DFT results

CaAu₃Si [I4mm, #107]; HISS (remark: doubtful: it relaxed to a cell whose proportions differ from the given one's by over 8%); computed band gap 0.00 eV
Sc2GaN3 [P-3m1], +0.5% biaxial strain in the (0001) plane; HSE06 hybrid DFT; computed band gap 1.86 eV
InAlSe₂S [Pnma, #62]; r2SCAN+rVV10; computed band gap 2.01 eV
BaAg₃F₆ [Cmmm, #65]; r2SCAN meta-GGA; computed band gap 0.39 eV
Cs₂Mg(H₂P₂O₇)₂·2H₂O [P1̄, #2]; r2SCAN meta-GGA; computed band gap 6.15 eV
CdSe₂O₅ [C2/c, #15]; HSE06 hybrid DFT; computed band gap 4.63 eV
hexagonal HfB₂, +3% uniaxial strain along [11-20]; HSE06 hybrid DFT; computed band gap 0.00 eV; vs expt.: unstrained HfB2 (P6/mmm): band gap = 0 eV (a metal, no gap)
Sr2Pd4BiAs3 [P-4m2]; HSE06 hybrid DFT; computed band gap 0.00 eV